Q: What does r2SCAN, with faces that a learned potential relaxed and DFT didn't give for the zirconium thallium carbide Zr$_3$Tl$_2$C$_2$ (R$\bar{3}$m, #166)?
A: The E$_f$ (5 nm NP, from slabs relaxed by MLIP, not DFT) is -0.459 eV atom⁻¹.

Task: estimate the MS2 result for beta-gallia.
Answer: G$_{iso}$ 73.4 GPa, isotropic Young's modulus 193 GPa, isotropic Poisson ratio ν 0.315, C$_{11}$ 229 GPa, C$_{12}$ 122 GPa and C$_{13}$ 132 GPa
Experiment gives it a shear modulus of 88 GPa (β, Voigt average from measured single-crystal stiffnesses), a Young's modulus of 261 GPa (β, single crystal, nanomechanical resonators) and a Poisson's ratio of 0.295 (β, single crystal).

Task: estimate the r2SCAN+rVV10 result for ZrSiSe/1L-GeS.
Answer: work of adhesion W$_{adh}$ for rigid separation 0.319 J/m2, interlayer spacing at the contact 3.16 Å, contact work function 4.88 eV and vacuum-level shift ΔE$_{vac}$ upon sheet adsorption -0.114 eV

Task: estimate the r2SCAN+rVV10 result for the silver mercury gallium selenide AgHg$_2$GaSe$_4$ (I$\bar{4}$2m, #121) (remark: may be too low, without LO-TO splitting).
Answer: ω$_{max}$ 247 cm^-1

Task: estimate the DFT-r2SCAN result for Zr$_3$TiCo$_3$ intermetallic (C2/m, #12).
Answer: mean atomic volume 16 Å3/atom

Task: estimate the DFT-r2SCAN result for SrCaRuO4 (I4mm).
Answer: shear modulus 73.7 GPa, Young's modulus 190 GPa, Poisson's ratio 0.29, calculated density 5.28 g/cm3, K 152 GPa and universal elastic anisotropy (A$_U$) 0.74

Q: What does r2SCAN+rVV10 give for the potassium lithium silver chloride KLiAgCl$_3$ (P2$_1$/m, #11)?
A: The formation energy relative to the convex hull is 29 meV per atom, the energy of cohesion is 3.27 eV atom⁻¹ and the calculated density is 3.11 g/cm3.

Q: What does r2SCAN+U give for AlVAsO$_6$ (P4$_2$nm, #102) (T/K = 300)?
A: The phononic part of the thermal conductivity is 23 W/(m K), the lattice contribution to thermal conductivity in the isotopically pure limit is 23 W/(m K), the lattice thermal conductivity at a grain size of 100 nm is 13 W/(m K), the phononic thermal diffusivity is 7.7 mm²/s, the volumetric specific heat at constant volume is 3.01 MJ/(m³ K) and the heat-capacity-weighted mean anharmonic linewidth relative to frequency (%) is 0.98.